Simulation summary

When wurtzite InN (P63mc) is calculated with r²SCAN+rVV10, the cell volume V is 61.84 Å³ and the number of formula units Z is 2.
When orthorhombic AuLu3O4 (No. 63) is calculated with r2SCAN meta-GGA, the cell volume V (Z = 4) is 516.5 Å³.
We ran r2SCAN meta-GGA on orthorhombic LuLaO3 (No. 62) and found that its unit cell volume is 292.7 Å³ and its number of formula units Z is 4.
When monoclinic GeTi3O8 (No. 10) is calculated with PET-OMat-S (machine-learned potential), the volume of the unit cell (12 atoms) is 125.7 Å³.
We ran r2SCAN meta-GGA on tetragonal BiKFr2H2F4 (No. 139) and found that its cell volume is 449.0 Å³ and its number of atoms in the cell is 20.
We ran r2SCAN meta-GGA on orthorhombic BiCoS (No. 31) and found that its cell volume V is 109.4 Å³ and its number of atoms in the cell is 6.
When orthorhombic Pb2BaTe2Se (No. 71) is calculated with PET-OMat-S (machine-learned potential), the conventional cell volume (Z = 2) is 435.0 Å³ and the volume per atom is 36.25 Å³.
We ran r2SCAN meta-GGA on cubic AlRhFeTi (No. 216) and found that its unit-cell volume (Z = 4) is 208.0 Å³.